Computed values

- MgYPt2, (110) film, roughly 7 Å in thickness, outermost Mg sites occupied by Al: HSE03+SOC density of states within about 0.2 eV of the Fermi level 0.254 states/eV per atom
- Sr2Pd2Al in Fdd2, #43: DFT-r2SCAN permittivity at 633 nm (ε1) -7.8, permittivity at 633 nm (ε2) 12
- CaAg2Ge2 in I4/mmm, #139: DFT-PBEsol shear modulus 32 GPa, Young's modulus 85 GPa
- LiPuO3 in Pnma, #62: r2SCAN+U volume 13 Å³ per atom
- In3GaSe2S2 in P3m1, #156: r2SCAN+D3(BJ)-ATM calculated widest gap near the Fermi level 1.000 eV, calculated gap between filled and empty levels 1.000 eV
- Zr3NbO8 in P-43m, #215: DFT-PBEsol (remark: without LO-TO splitting) highest zone-center phonon frequency 650 cm⁻¹
- CaAg2Ga in R-3m, #166: DFT-r2SCAN interband ε2 (3 eV) 6.0, interband ε2 (5 eV) 4.4
- InGaAsP in I2_12_12_1, #24: r2SCAN+rVV10 density 5.06 g/cm³, energy above competing phases 36 meV/atom, cohesive energy 3.47 eV/atom